At the r²SCAN+rVV10 level, K2CdO(O2) (space group Cc) shows a unit-cell volume of 420.2 Å³, a number of atoms in the cell of 24 and a volume per atom of 17.51 Å³.

At the HSEsol level, La4O4Se3 (space group Amm2) shows a unit-cell volume (Z = 2) of 450.3 Å³.

According to rev-vdW-DF2, ordered W0.5Mo0.5Te2 (space group Amm2) has a unit-cell volume (12 atoms) of 313.0 Å³.

According to DFT (PBEsol), CrPtTe4 (space group P-3m1) has a unit-cell volume (Z = 1) of 147.7 Å³.

At the r2SCAN meta-GGA level, LiZn2Ta2F15 (space group P2/c) shows a unit-cell volume of 1069 Å³, a number of atoms in the cell of 80 and a volume per atom of 13.36 Å³.

According to r2SCAN meta-GGA, CuGe12Si16P3 (space group P1) has a unit-cell volume (Z = 1) of 661.8 Å³.

According to PBEsol+D3(BJ), Ga4TeSeS2 (space group P3m1) has a unit-cell volume of 185.0 Å³ and a number of formula units Z of 1.

At the r2SCAN meta-GGA level, Ti6Ge (space group P31m) shows a unit-cell volume (Z = 10) of 1168 Å³ and a volume per atom of 16.69 Å³.

At the r2SCAN meta-GGA level, Ce3Pt5Si (space group Imma) shows a unit-cell volume of 720.7 Å³, a number of atoms in the cell of 36 and a volume per atom of 20.02 Å³.

At the HSE06 hybrid DFT level, In4N2PBi (space group P3m1) shows a unit-cell volume of 177.7 Å³ and a number of atoms in the cell of 8.

According to PET-OMat-S (machine-learned potential), InGaCuO4 (space group R3m) has a unit-cell volume (hexagonal axes) of 252.1 Å³ and a number of atoms in the cell of 21.

According to rigid-ion Morse (force field), CaZrO3 (space group R-3c) has a unit-cell volume (hexagonal axes) of 397.7 Å³, a number of atoms in the cell of 30 and a volume per atom of 13.26 Å³.

According to r²SCAN+rVV10, Ta2O3(OH)4·5H2O (space group C2) has a unit-cell volume of 479.9 Å³ and a number of atoms in the cell of 56.

At the r2SCAN meta-GGA level, Ca2RuPdN (space group P4/mmm) shows a unit-cell volume (5 atoms) of 90.90 Å³ and a volume per atom of 18.18 Å³.

According to DFT (PBEsol), HfTa2Nb3C6 (space group P4mm) has a unit-cell volume (Z = 1) of 134.0 Å³.

At the DFT (PBEsol) level, K2Ni12As7 (space group P-6) shows a unit-cell volume of 289.0 Å³ and a number of formula units Z of 1.

At the r2SCAN meta-GGA level, Ag3GaAl (space group Cmcm) shows a unit-cell volume of 336.8 Å³ and a number of formula units Z of 4.

According to DFT-LDA, FeCo5Li2 (space group I4/mmm) has a unit-cell volume of 163.9 Å³, a number of formula units Z of 2 and a volume per atom of 10.24 Å³.

According to MACE-MPA-0 (machine-learned potential), Co3NiSi8 (space group Cmmm) has a unit-cell volume of 313.0 Å³, a number of atoms in the cell of 24 and a volume per atom of 13.04 Å³.

According to r2SCAN meta-GGA, Lu3AlO6 (space group R-3) has a unit-cell volume (hexagonal axes, 60 atoms) of 741.6 Å³.

At the PET-OMat (a learned potential that was trained on PBE), at its own relaxed structure and not DFT's level, Cr3B4 (space group Immm) shows a unit-cell volume (Z = 2) of 112.0 Å³ and a volume per atom of 8.000 Å³.

According to DFT (PBE), PbNdZnTaO6 (space group F-43m) has a unit-cell volume of 524.9 Å³ and a number of atoms in the cell of 40.

At the r2SCAN meta-GGA level, MS2-LiB shows a unit-cell volume (8 atoms) of 91.36 Å³ and a volume per atom of 11.42 Å³.

According to r2SCAN meta-GGA, Sc2PS (space group R-3m) has a unit-cell volume (hexagonal axes, Z = 3) of 219.6 Å³.

At the HSE06 hybrid DFT level, Pb2SeTe (space group R-3m) shows a unit-cell volume (hexagonal axes) of 765.2 Å³ and a number of formula units Z of 6.

At the r2SCAN meta-GGA level, Nb4W5Co (space group P4/mmm) shows a unit-cell volume of 162.3 Å³ and a number of atoms in the cell of 10.

According to HSE06 hybrid DFT, Cd3In2GaP3Se3 (space group Cm) has a unit-cell volume (24 atoms) of 627.0 Å³.

At the r²SCAN+rVV10 level, Li4Hg29Mn2Se32 (space group Cmm2) shows a unit-cell volume (Z = 2) of 3728 Å³.

At the r²SCAN+D3(BJ) level, W2Sn2S5Te3 (space group P3m1) shows a unit-cell volume of 273.1 Å³ and a number of atoms in the cell of 12.

At the r2SCAN meta-GGA level, Hf3V3C4 (space group P3m1) shows a unit-cell volume of 127.6 Å³ and a number of formula units Z of 1.

According to HSE06 hybrid DFT, BaCaZn2Sn2 (space group P-3m1) has a unit-cell volume of 169.4 Å³ and a number of atoms in the cell of 6.

At the r2SCAN meta-GGA level, La2ZnGa3 (space group Fmmm) shows a unit-cell volume (Z = 8) of 1148 Å³.